Simulation summary

Within RPBE+D3, ordered In0.5Al0.5As (space group Pmn21) is found to have a unit-cell volume of 207.7 Å³ and a number of atoms in the cell of 8.
Within HSEsol, Al3Ni2Pt (space group P4/mmm) is found to have a volume of the conventional unit cell (6 atoms) of 74.25 Å³.
BiAl3Te3 (space group Cm) was studied in r²SCAN+rVV10, where its cell volume V equals 439.6 Å³, its number of formula units Z equals 2 and its volume per atom equals 31.40 Å³.
Ge2TiV (space group R-3m) was studied in PET-MAD-S 1.6 (machine-learned potential), where its volume of the unit cell (hexagonal axes) equals 194.5 Å³ and its number of atoms in the cell equals 12.
gupeiite (triiron silicide) was studied in SevenNet-0 (machine-learned potential), where its unit cell volume (16 atoms) equals 176.1 Å³.
Na2PtH4 (space group I4/mmm) was studied in GGA-PBEsol, where its conventional cell volume (Z = 2) equals 178.0 Å³.
O6Pb2SnZr (space group Amm2) was studied in PET-OMAD-S (machine-learned potential), where its unit-cell volume (20 atoms) equals 282.2 Å³ and its volume per atom equals 14.11 Å³.
C4Hf5Zr (space group C2/m) was studied in r²SCAN, where its unit cell volume equals 300.2 Å³ and its number of formula units Z equals 2.
Within GGA-PBEsol, copper(I) azide (space group I41/a) is found to have a unit cell volume of 425.3 Å³ and a number of atoms in the cell of 32.
AgCuHgSiTe4 (space group I-4) was studied in GGA-PBEsol, where its conventional cell volume (Z = 2) equals 461.8 Å³.
Within GGA-PBEsol, H6IrPbRb (space group P3m1) is found to have a conventional cell volume of 124.7 Å³ and a number of formula units Z of 1.
Within r²SCAN+rVV10, BeCsSe3Tm (space group P21/m) is found to have a cell volume V (12 atoms) of 345.2 Å³.
Within GGA-PBEsol, TaNbMo8 (space group Cmmm) (remark: doubtful: it relaxed to a cell whose proportions differ from the given one's by over 8%) is found to have a cell volume of 314.7 Å³, a number of formula units Z of 2 and a volume per atom of 15.74 Å³.
AuCuI2 (space group C2/m) was studied in r²SCAN+rVV10, where its cell volume V equals 464.3 Å³ and its number of formula units Z equals 4.
Within r²SCAN+rVV10, C32H28Cu2N4O12 (space group P-1) is found to have a volume of the conventional unit cell of 736.3 Å³ and a number of formula units Z of 1.
Within r²SCAN, CoZn4 (space group I4/m) is found to have a conventional cell volume of 129.6 Å³, a number of formula units Z of 2 and a volume per atom of 12.96 Å³.